Computed values

ZnSe (zinc(II) selenide) in P6<sub>3</sub>/mmc was studied in PBEsol, where its cell volume equals 73.97 Å³ and its number of formula units Z equals 2.

Within AM05, Tl4MoS4 in P-43m is found to have a cell volume of 254.4 Å³ and a number of atoms in the cell of 9.

Mg2SSe in P-4m2 was studied in PBE+D3(BJ), where its cell volume equals 95.89 Å³ and its number of atoms in the cell equals 4.

Pt<sub>2</sub>Rh<sub>3</sub>Ir<sub>2</sub> in C2/m was studied in HSE06, where its cell volume (Z = 2) equals 197.0 Å³.